* LiMgPtGe [F-43m]: r²SCAN contrast of the reflectance between polarisations at 633 nm 0 points, redness a* less yellowness b* 54.7